Computed values

According to r2SCAN, YZrAg4 [P4/mmm] has an electric field gradient (EFG) V_zz at yttrium nuclei of 1.27 ×10²¹ V/m², an EFG asymmetry parameter η at the Y site of 0.00, an electric field gradient (EFG) V_zz at zirconium nuclei of 3.02 ×10²¹ V/m², an EFG asymmetry parameter η at the Zr site of 0.00, a size of the Zr NMR quadrupolar coupling C_Q of 12.9 MHz and a Zr NQR frequency ν_NQR (highest line) of 3.86 MHz.
At the r2SCAN level, tetragonal Ga3 Rh1 [P4_2/mnm] shows an electric field gradient (EFG) V_zz at rhodium nuclei of -1.41 ×10²¹ V/m² and an EFG asymmetry parameter η at the Rh site of 0.64.
According to r²SCAN+U, monoclinic Br8 Li1 Na1 Pu2 [P2/m] has an electric field gradient (EFG) V_zz at sodium nuclei of 0.54 ×10²¹ V/m², an EFG asymmetry parameter η at the Na site of 0.78, a size of the Na NMR quadrupolar coupling C_Q of 1.35 MHz, a Na NQR frequency ν_NQR (highest line) of 0.739 MHz, an electric field gradient (EFG) V_zz at lithium nuclei of 0.089 ×10²¹ V/m² and an EFG asymmetry parameter η at the Li site of 0.06.
At the r2SCAN level, orthorhombic Cu3 Rh1 Sr1 [Cmcm] shows an electric field gradient (EFG) V_zz at strontium nuclei of -6.83 ×10²¹ V/m², an EFG asymmetry parameter η at the Sr site of 0.42, a size of the Sr NMR quadrupolar coupling C_Q of 50.3 MHz, a Sr NQR frequency ν_NQR (highest line) of 8.27 MHz, an electric field gradient (EFG) V_zz at rhodium nuclei of 3.43 ×10²¹ V/m² and an EFG asymmetry parameter η at the Rh site of 0.85.
At the r2SCAN level, tetragonal Cr1 Mg3 Rh4 [P4/mmm] shows an electric field gradient (EFG) V_zz at chromium nuclei of -0.21 ×10²¹ V/m², an EFG asymmetry parameter η at the Cr site of 0.00, a size of the Cr NMR quadrupolar coupling C_Q of 0.765 MHz, a Cr NQR frequency ν_NQR (highest line) of 0.382 MHz, an electric field gradient (EFG) V_zz at rhodium nuclei of 2.00 ×10²¹ V/m² and an EFG asymmetry parameter η at the Rh site of 0.71.
At the r2SCAN level, orthorhombic B1 Pd3 Pt1 [Immm] shows an electric field gradient (EFG) V_zz at boron nuclei of 0.15 ×10²¹ V/m², a size of the B NMR quadrupolar coupling C_Q of 0.144 MHz and a B NQR frequency ν_NQR (highest line) of 0.073 MHz.
According to r2SCAN, cubic Au1 C1 Ni3 [Pm-3m] has an electric field gradient (EFG) V_zz at nickel nuclei of 4.95 ×10²¹ V/m², an EFG asymmetry parameter η at the Ni site of 0.00, a size of the Ni NMR quadrupolar coupling C_Q of 19.4 MHz, a Ni NQR frequency ν_NQR (highest line) of 9.70 MHz, an electric field gradient (EFG) V_zz at gold nuclei of 0.00 ×10²¹ V/m² and an electric field gradient (EFG) V_zz at carbon nuclei of 0.00 ×10²¹ V/m².
According to r²SCAN+U, Pu2ClF6 [Immm] has an electric field gradient (EFG) V_zz at chlorine nuclei of 6.71 ×10²¹ V/m², an EFG asymmetry parameter η at the Cl site of 0.83, a size of the Cl NMR quadrupolar coupling C_Q of 13.3 MHz and a Cl NQR frequency ν_NQR (highest line) of 7.36 MHz.